DFT results

We ran DFT-r2SCAN on rhombohedral K3(B12H12)I [#166] and found that its strongest Raman line is 2606 cm-1, its strongest Raman line percent of area is 28, its strongest Raman line efficiency is 230 ×10⁻⁹ per cm per sr, its total Raman efficiency is 820 ×10⁻⁹ per cm per sr and its mean electronic permittivity is 2.92. We ran r2SCAN+rVV10 and r2SCAN on rhombohedral MgZnTeSe [#160] and found that its strongest Raman line is 146 cm-1, its strongest Raman line percent of area is 63, its strongest Raman line efficiency is 46 ×10⁻⁹ per cm per sr, its total Raman efficiency is 72 ×10⁻⁹ per cm per sr and its mean electronic permittivity is 5.83. Experimentally, BaTiO3 (P4mm) has an electronic permittivity of 5.76 (square of refractive index). We ran DFT-r2SCAN on rhombohedral barium titanate and found that its strongest Raman line is 303 cm-1, its strongest Raman line percent of area is 41, its strongest Raman line efficiency is 2400 ×10⁻⁹ per cm per sr, its total Raman efficiency is 5800 ×10⁻⁹ per cm per sr and its mean electronic permittivity is 5.25. When MoTe2 (2H, P63/mmc) is measured, the electronic permittivity is 8.4 (along c, 77 K, derived from reflectance at 1.6 um, liquid-nitrogen temperature). When hexagonal molybdenum ditelluride (MoTe2) [#187] is calculated with r2SCAN+rVV10 and r2SCAN, the strongest Raman line is 176 cm-1, the strongest Raman line percent of area is 96, the strongest Raman line efficiency is 3900 ×10⁻⁹ per cm per sr, the total Raman efficiency is 4100 ×10⁻⁹ per cm per sr and the mean electronic permittivity is 13.01. When monoclinic RbSbB2O6 [#9] is calculated with DFT-r2SCAN, the strongest Raman line is 191 cm-1, the strongest Raman line percent of area is 21, the strongest Raman line efficiency is 62 ×10⁻⁹ per cm per sr, the total Raman efficiency is 290 ×10⁻⁹ per cm per sr and the mean electronic permittivity is 2.89. When tetragonal CaAg2ZrF8 [#82] is calculated with DFT-r2SCAN, the strongest Raman line is 534 cm-1, the strongest Raman line percent of area is 37, the strongest Raman line efficiency is 35 ×10⁻⁹ per cm per sr, the total Raman efficiency is 95 ×10⁻⁹ per cm per sr and the mean electronic permittivity is 2.65. When orthorhombic Ho2SiO4S [#57] is calculated with DFT-r2SCAN, the strongest Raman line is 82 cm-1 and the mean electronic permittivity is 4.30. When Heusler Pd2MnSb [#225] is calculated with DFT-r2SCAN, the strongest Raman line is 89 cm-1.